Calculated properties

At the r2SCAN and HSE06 level, Gd11Y5O24 in C2 (remark: signs depend on the cell's orientation) shows a piezoelectric tensor component e$_{34}$ of 0.01 C/m2 and a piezoelectric tensor component e$_{36}$ of 0.00 C/m2.
According to r²SCAN, RbGa$_3$(SeO$_3$)$_2$F$_6$ in P6$_3$mc (remark: signs depend on the cell's orientation) has a piezoelectric tensor component e$_{15}$ of 0.17 C/m2, a piezoelectric tensor component e$_{31}$ of 0.16 C/m2 and a piezoelectric tensor component e$_{33}$ of 0.11 C/m2.
According to r2SCAN+rVV10 and r2SCAN, AlBS3 in Cmc21 (remark: signs depend on the cell's orientation) has a piezoelectric tensor component e$_{15}$ of -0.07 C/m2, a piezoelectric tensor component e$_{24}$ of 0.03 C/m2, a piezoelectric tensor component e$_{31}$ of -0.26 C/m2, a piezoelectric tensor component e$_{32}$ of 0.00 C/m2 and a piezoelectric tensor component e$_{33}$ of 0.21 C/m2.
According to r²SCAN, TeO$_3$ in P6$_3$22 (remark: signs depend on the cell's orientation) has a piezoelectric tensor component e$_{14}$ of 1.16 C/m2.
According to r2SCAN+rVV10 and r2SCAN, C8H6CdClN3O3S in P2_1, #4 (remark: signs depend on the cell's orientation) has a piezoelectric tensor component e$_{14}$ of 0.04 C/m2, a piezoelectric tensor component e$_{16}$ of -0.01 C/m2, a piezoelectric tensor component e$_{21}$ of 0.07 C/m2, a piezoelectric tensor component e$_{22}$ of 0.08 C/m2, a piezoelectric tensor component e$_{23}$ of 0.09 C/m2 and a piezoelectric tensor component e$_{25}$ of -0.01 C/m2.
At the r²SCAN level, IrPS in P2$_1$3 (remark: signs depend on the cell's orientation) shows a piezoelectric tensor component e$_{14}$ of 0.09 C/m2.
At the r2SCAN+rVV10 and r2SCAN level, Sr$_2$GeS$_4$ in Ama2 (remark: signs depend on the cell's orientation) shows a piezoelectric tensor component e$_{15}$ of -0.60 C/m2, a piezoelectric tensor component e$_{24}$ of 0.17 C/m2, a piezoelectric tensor component e$_{31}$ of -0.40 C/m2, a piezoelectric tensor component e$_{32}$ of 0.02 C/m2 and a piezoelectric tensor component e$_{33}$ of 0.40 C/m2.
According to r²SCAN, YAgSeS in P2$_1$ (remark: signs depend on the cell's orientation) has a piezoelectric tensor component e$_{34}$ of 0.14 C/m2 and a piezoelectric tensor component e$_{36}$ of -0.07 C/m2.
At the r²SCAN level, GeSiO4 in P3121 (remark: signs depend on the cell's orientation) shows a piezoelectric tensor component e$_{11}$ of 0.22 C/m2 and a piezoelectric tensor component e$_{14}$ of 0.12 C/m2.
According to r²SCAN, ZnGeP$_2$ in P$\bar{4}$m2 (remark: signs depend on the cell's orientation) has a piezoelectric tensor component e$_{15}$ of 0.15 C/m2 and a piezoelectric tensor component e$_{31}$ of 0.00 C/m2.
According to r2SCAN+rVV10 and r2SCAN, AlPSe$_3$S in P1 (remark: signs depend on the cell's orientation) has a piezoelectric tensor component e$_{31}$ of -0.11 C/m2, a piezoelectric tensor component e$_{32}$ of 0.14 C/m2, a piezoelectric tensor component e$_{33}$ of 0.04 C/m2, a piezoelectric tensor component e$_{34}$ of 0.02 C/m2, a piezoelectric tensor component e$_{35}$ of 0.03 C/m2 and a piezoelectric tensor component e$_{36}$ of 0.14 C/m2.
According to r2SCAN+rVV10 and r2SCAN, Ag$_2$CdSnSeS$_3$ in Cm (remark: signs depend on the cell's orientation) has a piezoelectric tensor component e$_{11}$ of 0.04 C/m2, a piezoelectric tensor component e$_{12}$ of 0.06 C/m2, a piezoelectric tensor component e$_{13}$ of 0.03 C/m2, a piezoelectric tensor component e$_{15}$ of 0.31 C/m2, a piezoelectric tensor component e$_{24}$ of -0.32 C/m2 and a piezoelectric tensor component e$_{26}$ of -0.02 C/m2.
According to r2SCAN and HSE06, Li$_2$CoGeS$_4$ in Pc (remark: signs depend on the cell's orientation) has a piezoelectric tensor component e$_{31}$ of -0.05 C/m2, a piezoelectric tensor component e$_{32}$ of 0.07 C/m2, a piezoelectric tensor component e$_{33}$ of 0.01 C/m2 and a piezoelectric tensor component e$_{35}$ of 0.05 C/m2.
At the r2SCAN+U and HSE06 level, SrCaNiWO6 in Pc (remark: signs depend on the cell's orientation) shows a piezoelectric tensor component e$_{31}$ of 0.08 C/m2, a piezoelectric tensor component e$_{32}$ of -0.18 C/m2, a piezoelectric tensor component e$_{33}$ of 0.03 C/m2 and a piezoelectric tensor component e$_{35}$ of -0.08 C/m2.
At the r²SCAN level, BaCu2SnS4 in P3121 (remark: signs depend on the cell's orientation) shows a piezoelectric tensor component e$_{11}$ of 0.14 C/m2 and a piezoelectric tensor component e$_{14}$ of -0.03 C/m2.
At the r2SCAN+rVV10 and r2SCAN level, Cs$_3$SbS$_3$ in P2$_1$3 (remark: signs depend on the cell's orientation) shows a piezoelectric tensor component e$_{14}$ of 0.04 C/m2.
At the r2SCAN+U and HSE06 level, NiMnTeO$_6$ in P4$_2$nm (remark: signs depend on the cell's orientation) shows a piezoelectric tensor component e$_{15}$ of 0.06 C/m2, a piezoelectric tensor component e$_{31}$ of -0.11 C/m2 and a piezoelectric tensor component e$_{33}$ of 0.13 C/m2.
At the r²SCAN level, Zn$_4$P$_6$N$_{12}$S in I$\bar{4}$3m (remark: signs depend on the cell's orientation) shows a piezoelectric tensor component e$_{14}$ of 0.11 C/m2.
At the r²SCAN level, Bi$_3$W$_2$SbO$_{12}$ in P1 (remark: signs depend on the cell's orientation) shows a piezoelectric tensor component e$_{21}$ of -2.43 C/m2, a piezoelectric tensor component e$_{22}$ of -4.09 C/m2, a piezoelectric tensor component e$_{23}$ of 0.76 C/m2, a piezoelectric tensor component e$_{24}$ of -0.57 C/m2, a piezoelectric tensor component e$_{25}$ of -0.34 C/m2 and a piezoelectric tensor component e$_{26}$ of -0.37 C/m2.
According to r2SCAN+rVV10 and r2SCAN, Ga$_2$Te$_2$Se in Cc (remark: signs depend on the cell's orientation) has a piezoelectric tensor component e$_{11}$ of 0.19 C/m2, a piezoelectric tensor component e$_{12}$ of 0.12 C/m2, a piezoelectric tensor component e$_{13}$ of -0.10 C/m2, a piezoelectric tensor component e$_{15}$ of 0.05 C/m2, a piezoelectric tensor component e$_{24}$ of 0.13 C/m2 and a piezoelectric tensor component e$_{26}$ of -0.04 C/m2.
According to r²SCAN, wurtzite-stannite Cu$_2$CdGeS$_4$ in Pmn2$_1$ (remark: signs depend on the cell's orientation) has a piezoelectric tensor component e$_{15}$ of -0.14 C/m2, a piezoelectric tensor component e$_{24}$ of -0.10 C/m2, a piezoelectric tensor component e$_{31}$ of -0.17 C/m2, a piezoelectric tensor component e$_{32}$ of -0.20 C/m2 and a piezoelectric tensor component e$_{33}$ of 0.30 C/m2.
At the r2SCAN+rVV10 and r2SCAN level, KLaGeSe$_4$ in P2$_1$ (remark: signs depend on the cell's orientation) shows a piezoelectric tensor component e$_{34}$ of -0.03 C/m2 and a piezoelectric tensor component e$_{36}$ of 0.04 C/m2.
At the r²SCAN level, Mg$_2$CdZnS$_4$ in I$\bar{4}$2m (remark: signs depend on the cell's orientation) shows a piezoelectric tensor component e$_{14}$ of -0.26 C/m2 and a piezoelectric tensor component e$_{36}$ of -0.28 C/m2.
At the r2SCAN+rVV10 and r2SCAN level, Ag$_2$ZnSnTe$_4$ in I$\bar{4}$ (remark: signs depend on the cell's orientation) shows a piezoelectric tensor component e$_{14}$ of -0.10 C/m2, a piezoelectric tensor component e$_{15}$ of 0.00 C/m2, a piezoelectric tensor component e$_{31}$ of -0.01 C/m2 and a piezoelectric tensor component e$_{36}$ of -0.03 C/m2.
According to r²SCAN, Rb$_2$LiAsO$_4$ in Cmc2$_1$ (remark: signs depend on the cell's orientation) has a piezoelectric tensor component e$_{15}$ of -0.05 C/m2, a piezoelectric tensor component e$_{24}$ of -0.07 C/m2, a piezoelectric tensor component e$_{31}$ of 0.02 C/m2, a piezoelectric tensor component e$_{32}$ of -0.03 C/m2 and a piezoelectric tensor component e$_{33}$ of 0.03 C/m2.
According to r²SCAN, Cu6TaNbSe8 in F-43m (remark: signs depend on the cell's orientation) has a piezoelectric tensor component e$_{14}$ of 0.11 C/m2.